- tetragonal MnFeCo4Si2 (P4/mmm), elements: metals: DFT-r2SCAN formation energy E_f of the most favorable swap defect between two different elements 0.01 eV